Simulation summary

## Pt3MnSr2As4 (No. 115)
r²SCAN results
convex hull distance ΔE_hull: 82 meV/atom
cohesive energy of the solid: 4.41 eV atom⁻¹
electronic DOS g(E_F): 0.28 per eV per atom
Sommerfeld constant without mass enhancement: 6.6 mJ/(mol K²)
volumetric mass density: 9.19 g/cm³
formation enthalpy with spin-orbit coupling: -0.856 eV atom⁻¹

## AlYLa2O (No. 123)
r²SCAN results
convex hull distance ΔE_hull: 51 meV/atom
cohesive energy of the solid: 5.12 eV atom⁻¹
electronic DOS g(E_F): 0.69 per eV per atom
Sommerfeld constant without mass enhancement: 8.10 mJ/(mol K²)
volumetric mass density: 5.63 g/cm³